Calculated properties

| formula | symmetry | theory | remark | result |
|---|---|---|---|---|
| NbWO2Cl4 | Cm | r²SCAN+rVV10 | - | net moment 0.00 μB per formula unit |
| BaAu5 | P6/mmm | r2SCAN meta-GGA | - | magnetic moment 0.00 μB/formula unit |
| hexagonal potassium hexafluoromanganate(IV) | - | GGA-PBE | - | total spin moment 0.00 μB/formula unit |
| CuGa3As2Se2 | P-4m2 | r²SCANh | - | magnetic moment per formula unit 0.00 μB |
| MgPtGe | P-62m | GGA-PBEsol | - | total magnetic moment 0.00 μB/formula unit |
| NaVTcS3 | P-1 | r2SCAN meta-GGA | - | net moment 0.00 μB per formula unit |
| Hf2BTe MAX phase | - | r²SCAN+rVV10 | - | total spin moment 0.00 μB per formula unit |
| TiFeCo2 | Fm-3m | r2SCAN meta-GGA | - | total spin moment 5.63 μB per formula unit |
| CuNiGaO4 | Imma | r2SCAN meta-GGA | the magnetic order is undecided | net moment 0.00 μB/formula unit |
| MgHgSn2P4 | I-4 | r2SCAN meta-GGA | - | net magnetic moment 0.00 μB/formula unit |
| ScSbSe3 | R3m | r2SCAN meta-GGA | - | magnetic moment 0.00 μB/formula unit |
| Tl3GaSb4 | I-43m | r²SCAN+rVV10 | - | magnetic moment per formula unit 0.00 μB |
| Li2SeO4·H2O | P2_1 | r2SCAN meta-GGA | - | magnetic moment 0.00 μB/formula unit |
| TlAg2(CN)3 | Cm | r2SCAN meta-GGA | - | total magnetic moment 0.00 μB per formula unit |
| Ta3SBr7 | Cm | r²SCAN+rVV10 | - | total magnetic moment 0.00 μB/formula unit |
| Zr3In2N2 | R-3m | r2SCAN meta-GGA | - | total spin moment per formula unit 0.00 μB |
| K4SbNiO5 | Cm | PBE+U | another spin order may be lower | total magnetic moment 3.00 μB/formula unit |
| Co3O4 | Fd-3m | PBE+D3 | D3 may have made this false; in its own antiferromagnetic order | magnetic moment per formula unit 0.00 μB |
| zinc indium sulfide | Cmcm | GGA-PBE | - | net magnetic moment 0.00 μB per formula unit |
| Cs2BaEuCl6 | R3 | GGA-PBE | - | total spin moment 7.0 μB per formula unit |
| Pd7Cd4As6 | Im-3m | r2SCAN meta-GGA | - | total spin moment 0.00 μB per formula unit |
| Al2SeS2 | I4_1md | HSE06+D3 | - | net magnetic moment per formula unit 0.00 μB |
| KLi8CuCo5Si5O20 | Pc | r²SCAN+U | - | magnetic moment 0.00 μB/formula unit |
| LiIr2O6 | P321 | r2SCAN meta-GGA | the magnetic order is undecided | total spin moment per formula unit 0.02 μB |